Calculated properties

Task: estimate the r2SCAN+rVV10 result for PdRe2O8 (space group No. 147).
Answer: Re–O nearest-neighbor distance 1.70 angstrom and Pd–O nearest-neighbor distance 2.15 angstrom

Task: estimate the r2SCAN+U+rVV10 result for Rb3CaMn2Cl9 (space group No. 164).
Answer: Mn–Cl nearest-neighbor distance 2.50 angstrom, Ca–Cl nearest-neighbor distance 2.66 angstrom and Rb–Cl nearest-neighbor distance 3.59 angstrom